DFT results

compound & space group & case & functional & result \\
\hline
orthorhombic BaNiO2 & Cmcm & manganese dopant on a nickel site, defect formation energy minimized over growth conditions & r2SCAN with HSE06 band edges & formation energy with Fermi level at valence band top (charge -1) 2.70 eV \\
chalcopyrite BeSiN2 & - & hydrogen interstitial, defect formation energy minimized over growth conditions & r2SCAN with HSE06 band edges & formation energy with Fermi level at valence band top (charge +1) -0.45 eV; formation energy with Fermi level at valence band top (charge -1) 7.05 eV \\